Calculated properties

We ran r2SCAN meta-GGA on La3SnO6 (10-11) in No. 148 (terminated by a half-occupied layer of Sn, with O beneath) and found that its calculated electronic band gap of the surface is 2.40 eV.
When Zr2In (001) in No. 12 (film thickness 13.8 Å) is calculated with r²SCAN+rVV10, the DOS near EF (about ±0.2 eV) is 0.919 states/eV per atom.